Computed values

r²SCAN+rVV10 gives Sc2BiSb (space group R-3m) an energy above the convex hull of 7 meV per atom, an energy of cohesion of 4.44 eV/atom, an electronic density of states at the Fermi level N(EF) of 0.15 per eV per atom, a γ_band of 1.44 mJ/(mol K²), a mass density of 6.73 g/cc and a formation energy with SOC of -0.988 eV/atom. PBEsol+DMFT predicts that InMoHf2 (space group P4/mmm, #123) has a γel of 5.596 mJ/(mol K²). PBEsol+DMFT gives MoSiGe (space group Cmmm, #65) a γel of 0.615 mJ/(mol K²). DFT (r2SCAN) gives FeScGe (space group P4/nmm, #129) an energy above the convex hull of 4 meV per atom, an energy of cohesion of 4.78 eV/atom, an electronic density of states at the Fermi level N(EF) of 0.53 per eV per atom, a γ_band of 3.78 mJ/(mol K²) and a mass density of 5.78 g/cc.